Crystal, Space group, System, Theory, Remark, Result
non-crystalline 68.1In2O3–18.5SnO2–13.4ZnO (mol%), -, -, r2SCAN+rVV10, a learned potential made the glass, vibrational entropy at 300 K 2.68 k_B per atom; zero-point energy 60.5 meV/atom
BaSc2Bi2O, "P4/mmm, No. 123", -, r2SCAN+rVV10, -, energy above hull 24 meV/atom; cohesive energy 4.88 eV/atom; states at Fermi level 0.15 per eV per atom; unenhanced Sommerfeld coefficient 2.10 mJ/(mol K²); density 7.09 g/cm³; formation energy with spin-orbit coupling -1.773 eV/atom
Y3Ni, "Pnma, No. 62", -, r2SCAN, -, energy above hull 0.0 meV/atom; cohesive energy 4.46 eV/atom; states at Fermi level 0.94 per eV per atom; unenhanced Sommerfeld coefficient 8.84 mJ/(mol K²); density 5.07 g/cm³
Ti4O, "Pm-3m, No. 221", -, PBEsol+DMFT, -, electronic heat capacity coefficient γ 11.265 mJ/(mol K²)
A15 V3Al, -, -, PBEsol+DMFT, -, electronic heat capacity coefficient γ 31.336 mJ/(mol K²)
ZrTi6Sb6, "P6/mmm, No. 191", -, r2SCAN, -, energy above hull 0.0 meV/atom; cohesive energy 4.40 eV/atom; states at Fermi level 0.40 per eV per atom; unenhanced Sommerfeld coefficient 12.3 mJ/(mol K²); density 7.09 g/cm³; formation energy with spin-orbit coupling -0.627 eV/atom
CrRu2, "Pnma, No. 62", "(010) slab, 4.0 Å film", PBEsol+DMFT, -, electronic heat capacity coefficient γ 24.369 mJ/(mol K²)
a-Ni36Ir28Al20P16, -, -, r2SCAN, a learned potential made the glass, states at Fermi level 0.52 per eV per atom; bare Sommerfeld coefficient 1.4 ×10⁻⁴ k_B/K per atom
PaTe2I2, "C2/m, No. 12", -, r2SCAN+rVV10, -, energy above hull 0.0 meV/atom; cohesive energy 3.88 eV/atom; states at Fermi level 0.19 per eV per atom; unenhanced Sommerfeld coefficient 2.20 mJ/(mol K²); density 6.44 g/cm³; formation energy with spin-orbit coupling -0.921 eV/atom
Cu2CdSnSeS3, Cm, -, r2SCAN, -, isochoric heat capacity (50 K) 68.0 J/(mol K); isochoric heat capacity (100 K) 124.0 J/(mol K); isochoric heat capacity (200 K) 171.2 J/(mol K); isochoric heat capacity (298 K) 185.6 J/(mol K); isochoric heat capacity (600 K) 196.0 J/(mol K); isochoric heat capacity (1000 K) 198.4 J/(mol K)
Mg2CrGa3, Cmcm, -, r2SCAN, -, energy above hull 0.0 meV/atom; cohesive energy 2.76 eV/atom; states at Fermi level 0.26 per eV per atom; unenhanced Sommerfeld coefficient 3.60 mJ/(mol K²); density 4.98 g/cm³
Mg2PdSn, "Pmmn, No. 59", -, r2SCAN, -, energy above hull 73 meV/atom; cohesive energy 3.11 eV/atom; states at Fermi level 0.23 per eV per atom; unenhanced Sommerfeld coefficient 2.16 mJ/(mol K²); density 6.09 g/cm³; formation energy with spin-orbit coupling -0.409 eV/atom